1. Pd5 Se6 Tl2 (P4₂/mnm), temperature: 300: Boltzmann equation in r2SCAN mean phonon Γ/ω at 300 K (r2SCAN BTE) 2.06 %, relative coherence contribution to the lattice thermal conductivity at 300 K (BTE, r2SCAN) 15.05 %
2. Ga1 I6 K3 (Cmc2₁), temperature: 300: Boltzmann equation in r2SCAN mean phonon Γ/ω at 300 K (r2SCAN BTE) 18.56 %
3. K4 O5 Te1 (I4): Boltzmann equation in r2SCAN mean phonon Γ/ω at 300 K (r2SCAN BTE) 8.13 %